First-principles data

La2Cu4Ga3Sn in P-4m2 | r2SCAN meta-GGA | unscreened Drude plasma frequency ħω_p: 4.62 eV | lowest principal unscreened plasma frequency: 3.71 eV | energy of the lowest-lying plasmon: 13.12 eV | localised surface plasmon Q factor (−ε1/ε2) for 633 nm light: 0.24 | solar absorptance of an opaque sample: 39 % | daylight transmission at 10 nm thickness: 30 %
LaZn2Al6 in #123 | r2SCAN meta-GGA | unscreened Drude plasma frequency ħω_p: 5.85 eV | lowest principal unscreened plasma frequency: 4.23 eV | energy of the lowest-lying plasmon: 14.12 eV | localised surface plasmon Q factor (−ε1/ε2) for 633 nm light: 0.44 | solar absorptance of an opaque sample: 24 % | daylight transmission at 10 nm thickness: 9 %
Ti5CrFe4 in P4/mmm | r2SCAN meta-GGA | unscreened Drude plasma frequency ħω_p: 3.57 eV | lowest principal unscreened plasma frequency: 2.86 eV | energy of the lowest-lying plasmon: 10.22 eV | solar absorptance of an opaque sample: 44 % | daylight transmission at 10 nm thickness: 12 % | width of the hyperbolic frequency range: 0.00 eV
La3Mg2Pd3 in #193 | r2SCAN meta-GGA | unscreened Drude plasma frequency ħω_p: 2.50 eV | energy of the lowest-lying plasmon: 10.99 eV | localised surface plasmon Q factor (−ε1/ε2) for 633 nm light: 0.27 | solar absorptance of an opaque sample: 40 % | daylight transmission at 10 nm thickness: 31 % | width of the hyperbolic frequency range: 0.00 eV
IrCu2Ga8 in #12 | r2SCAN meta-GGA | unscreened Drude plasma frequency ħω_p: 5.79 eV | lowest principal unscreened plasma frequency: 3.82 eV | energy of the lowest-lying plasmon: 14.96 eV | localised surface plasmon Q factor (−ε1/ε2) for 633 nm light: 0.28 | solar absorptance of an opaque sample: 29 % | daylight transmission at 10 nm thickness: 15 %
Y3Ni4Ge4 in Immm | r2SCAN meta-GGA | unscreened Drude plasma frequency ħω_p: 2.70 eV | lowest principal unscreened plasma frequency: 2.40 eV | energy of the lowest-lying plasmon: 16.19 eV | solar absorptance of an opaque sample: 51 % | daylight transmission at 10 nm thickness: 29 % | width of the hyperbolic frequency range: 0.00 eV
Sr2CaAu4Al3 in #115 | r2SCAN meta-GGA | unscreened Drude plasma frequency ħω_p: 4.10 eV | lowest principal unscreened plasma frequency: 2.91 eV | energy of the lowest-lying plasmon: 9.13 eV | localised surface plasmon Q factor (−ε1/ε2) for 633 nm light: 1.0 | solar absorptance of an opaque sample: 31 % | daylight transmission at 10 nm thickness: 34 %
La6Pd5Pt in #71 | r2SCAN meta-GGA | unscreened Drude plasma frequency ħω_p: 4.98 eV | lowest principal unscreened plasma frequency: 4.84 eV | energy of the lowest-lying plasmon: 10.78 eV | solar absorptance of an opaque sample: 45 % | daylight transmission at 10 nm thickness: 24 % | width of the hyperbolic frequency range: 0.00 eV
Ca2Mg3Ag4 in Cmce | r2SCAN meta-GGA | unscreened Drude plasma frequency ħω_p: 4.90 eV | lowest principal unscreened plasma frequency: 4.52 eV | energy of the lowest-lying plasmon: 9.31 eV | localised surface plasmon Q factor (−ε1/ε2) for 633 nm light: 2.4 | solar absorptance of an opaque sample: 16 % | daylight transmission at 10 nm thickness: 43 %
Ca2YAu in P4mm | r2SCAN meta-GGA | unscreened Drude plasma frequency ħω_p: 3.26 eV | lowest principal unscreened plasma frequency: 3.05 eV | energy of the lowest-lying plasmon: 10.46 eV | localised surface plasmon Q factor (−ε1/ε2) for 633 nm light: 1.2 | solar absorptance of an opaque sample: 36 % | daylight transmission at 10 nm thickness: 51 %
Sc3NbCo4 in #139 | r2SCAN meta-GGA | unscreened Drude plasma frequency ħω_p: 3.71 eV | lowest principal unscreened plasma frequency: 3.50 eV | energy of the lowest-lying plasmon: 14.43 eV | solar absorptance of an opaque sample: 48 % | daylight transmission at 10 nm thickness: 20 % | width of the hyperbolic frequency range: 0.00 eV
Sc2HfZn5 in #139 | r2SCAN meta-GGA | unscreened Drude plasma frequency ħω_p: 2.92 eV | energy of the lowest-lying plasmon: 13.71 eV | solar absorptance of an opaque sample: 44 % | daylight transmission at 10 nm thickness: 23 % | width of the hyperbolic frequency range: 0.00 eV | mean imaginary part of the interband dielectric function from 800 to 2500 nm: 38
YbTi2Al20 in #227 | r2SCAN meta-GGA | unscreened Drude plasma frequency ħω_p: 2.79 eV | energy of the lowest-lying plasmon: 15.97 eV | localised surface plasmon Q factor (−ε1/ε2) for 633 nm light: 0.46 | solar absorptance of an opaque sample: 27 % | daylight transmission at 10 nm thickness: 12 % | mean imaginary part of the interband dielectric function from 800 to 2500 nm: 94
Ti3Mn2Ga in #123 | r2SCAN meta-GGA | unscreened Drude plasma frequency ħω_p: 3.23 eV | lowest principal unscreened plasma frequency: 1.84 eV | energy of the lowest-lying plasmon: 15.88 eV | solar absorptance of an opaque sample: 44 % | daylight transmission at 10 nm thickness: 10 % | width of the hyperbolic frequency range: 0.04 eV
BaSrZn4 in #71 | r2SCAN meta-GGA | unscreened Drude plasma frequency ħω_p: 4.39 eV | lowest principal unscreened plasma frequency: 3.51 eV | energy of the lowest-lying plasmon: 9.97 eV | localised surface plasmon Q factor (−ε1/ε2) for 633 nm light: 1.4 | solar absorptance of an opaque sample: 30 % | daylight transmission at 10 nm thickness: 49 %
Ca2CuSn6 in #38 | r2SCAN meta-GGA | unscreened Drude plasma frequency ħω_p: 4.74 eV | lowest principal unscreened plasma frequency: 2.20 eV | energy of the lowest-lying plasmon: 13.20 eV | localised surface plasmon Q factor (−ε1/ε2) for 633 nm light: 0.28 | solar absorptance of an opaque sample: 33 % | daylight transmission at 10 nm thickness: 21 %
Y2AuZn in #123 | r2SCAN meta-GGA | unscreened Drude plasma frequency ħω_p: 3.89 eV | lowest principal unscreened plasma frequency: 3.01 eV | energy of the lowest-lying plasmon: 12.31 eV | localised surface plasmon Q factor (−ε1/ε2) for 633 nm light: 0.27 | solar absorptance of an opaque sample: 43 % | daylight transmission at 10 nm thickness: 37 %
LaYIn in #194 | r2SCAN meta-GGA | unscreened Drude plasma frequency ħω_p: 3.01 eV | lowest principal unscreened plasma frequency: 2.69 eV | energy of the lowest-lying plasmon: 12.05 eV | localised surface plasmon Q factor (−ε1/ε2) for 633 nm light: 0.01 | solar absorptance of an opaque sample: 46 % | daylight transmission at 10 nm thickness: 28 %
TiNi6Zn in #123 | r2SCAN meta-GGA | unscreened Drude plasma frequency ħω_p: 3.70 eV | lowest principal unscreened plasma frequency: 3.65 eV | energy of the lowest-lying plasmon: 12.12 eV | localised surface plasmon Q factor (−ε1/ε2) for 633 nm light: 0.19 | solar absorptance of an opaque sample: 34 % | daylight transmission at 10 nm thickness: 12 %
Mg2SbN in #194 | r2SCAN meta-GGA | unscreened Drude plasma frequency ħω_p: 6.47 eV | lowest principal unscreened plasma frequency: 0.11 eV | energy of the lowest-lying plasmon: 16.65 eV | threshold photon energy ħω_ib for interband absorption: 0.91 eV | solar absorptance of an opaque sample: 42 %
Zr2Cu2Sn in #65 | r2SCAN meta-GGA | unscreened Drude plasma frequency ħω_p: 3.97 eV | lowest principal unscreened plasma frequency: 3.31 eV | energy of the lowest-lying plasmon: 15.39 eV | solar absorptance of an opaque sample: 44 % | daylight transmission at 10 nm thickness: 23 % | width of the hyperbolic frequency range: 0.00 eV
Zr2Ni3Si in #166 | r2SCAN meta-GGA | unscreened Drude plasma frequency ħω_p: 3.24 eV | lowest principal unscreened plasma frequency: 2.96 eV | energy of the lowest-lying plasmon: 17.05 eV | localised surface plasmon Q factor (−ε1/ε2) for 633 nm light: 0.24 | solar absorptance of an opaque sample: 40 % | daylight transmission at 10 nm thickness: 24 %
Sc4NiGe8 in Pmm2 | r2SCAN meta-GGA | unscreened Drude plasma frequency ħω_p: 4.14 eV | lowest principal unscreened plasma frequency: 2.07 eV | energy of the lowest-lying plasmon: 16.59 eV | solar absorptance of an opaque sample: 40 % | daylight transmission at 10 nm thickness: 21 % | width of the hyperbolic frequency range: 0.00 eV
Rh2HfGa in Fm-3m | r2SCAN meta-GGA | unscreened Drude plasma frequency ħω_p: 4.53 eV | energy of the lowest-lying plasmon: 14.74 eV | solar absorptance of an opaque sample: 53 % | daylight transmission at 10 nm thickness: 31 % | mean imaginary part of the interband dielectric function from 800 to 2500 nm: 12
La6NiGe2 in #189 | r2SCAN meta-GGA | unscreened Drude plasma frequency ħω_p: 2.27 eV | energy of the lowest-lying plasmon: 11.69 eV | localised surface plasmon Q factor (−ε1/ε2) for 633 nm light: 0.09 | solar absorptance of an opaque sample: 40 % | daylight transmission at 10 nm thickness: 24 % | width of the hyperbolic frequency range: 0.00 eV
Zr3TiCu2 in #99 | r2SCAN meta-GGA | unscreened Drude plasma frequency ħω_p: 3.24 eV | lowest principal unscreened plasma frequency: 2.61 eV | energy of the lowest-lying plasmon: 15.62 eV | localised surface plasmon Q factor (−ε1/ε2) for 633 nm light: 0.05 | solar absorptance of an opaque sample: 38 % | daylight transmission at 10 nm thickness: 17 %
ZrCuGaAl in Pmmm | r2SCAN meta-GGA | unscreened Drude plasma frequency ħω_p: 4.95 eV | lowest principal unscreened plasma frequency: 4.58 eV | energy of the lowest-lying plasmon: 15.92 eV | solar absorptance of an opaque sample: 47 % | daylight transmission at 10 nm thickness: 27 % | width of the hyperbolic frequency range: 0.00 eV
CaPtP2 in #10 | r2SCAN meta-GGA | unscreened Drude plasma frequency ħω_p: 2.17 eV | lowest principal unscreened plasma frequency: 1.38 eV | energy of the lowest-lying plasmon: 16.64 eV | solar absorptance of an opaque sample: 62 % | daylight transmission at 10 nm thickness: 32 % | width of the hyperbolic frequency range: 0.00 eV
Zr2InGa2 in P4/mbm | r2SCAN meta-GGA | unscreened Drude plasma frequency ħω_p: 2.70 eV | lowest principal unscreened plasma frequency: 2.22 eV | energy of the lowest-lying plasmon: 14.96 eV | solar absorptance of an opaque sample: 48 % | daylight transmission at 10 nm thickness: 22 % | width of the hyperbolic frequency range: 0.00 eV
La2RhIr in #38 | r2SCAN meta-GGA | unscreened Drude plasma frequency ħω_p: 2.47 eV | lowest principal unscreened plasma frequency: 1.94 eV | energy of the lowest-lying plasmon: 10.77 eV | solar absorptance of an opaque sample: 41 % | daylight transmission at 10 nm thickness: 16 % | width of the hyperbolic frequency range: 0.00 eV
La2Ir5B2 in R-3m | r2SCAN meta-GGA | unscreened Drude plasma frequency ħω_p: 2.81 eV | lowest principal unscreened plasma frequency: 2.53 eV | energy of the lowest-lying plasmon: 13.22 eV | solar absorptance of an opaque sample: 43 % | daylight transmission at 10 nm thickness: 21 % | width of the hyperbolic frequency range: 0.00 eV
Y4ZrN5 in #87 | r2SCAN meta-GGA | unscreened Drude plasma frequency ħω_p: 4.03 eV | lowest principal unscreened plasma frequency: 3.93 eV | energy of the lowest-lying plasmon: 1.62 eV | spectral width of the transmission window above the plasmon: 0.82 eV | solar absorptance of an opaque sample: 57 % | daylight transmission at 10 nm thickness: 88 %